First-principles data

Calculations on orthorhombic Cu2ZnTiS2Se2 in Fmm2 with r2SCANh yield a unit cell volume (32 atoms) of 650.9 Å³.

With DFT-PBE, we obtain for tetragonal Li2SrSb2 in I4/mmm a unit cell volume of 257.3 Å³, a number of formula units Z of 2 and a volume per atom of 25.73 Å³.

With DFT (r2SCAN), we obtain for CdHg2Zn2Te5 in Imm2 a unit cell volume (20 atoms) of 651.4 Å³.

Calculations on L10 CuPd with DFT-PBEsol yield a unit cell volume of 26.00 Å³, a number of formula units Z of 1 and a volume per atom of 13.00 Å³.

Calculations on HfCr3N2 in P4mm with PET-OMat-S (machine-learned potential) yield a unit cell volume (Z = 1) of 66.29 Å³ and a volume per atom of 11.05 Å³.

With PET-OMat-S (machine-learned potential), we obtain for B27 FeB a unit cell volume of 63.75 Å³ and a number of formula units Z of 4.

With DFT (r2SCAN), we obtain for tetragonal Mn3Si in I4/mmm a unit cell volume (Z = 2) of 96.24 Å³.

With DFT-PBE, we obtain for tetragonal Li4AsI in I4/mmm a unit cell volume of 272.0 Å³ and a number of atoms in the cell of 12.